β-brass (CuZn) [Pm3̄m, #221] by r2SCAN, at 300 K with vibrations => volume of the conventional unit cell 25.32 Å³, number of atoms in the cell 2